First-principles data

[a model fitted to full electron-phonon transport (PBEsol, on bands fitted to HSE06's)] 1T-tin diselenide: n-type PF_max (averaged over directions, model fitted to full electron-phonon matrix elements) = 14 μW/(cm K²)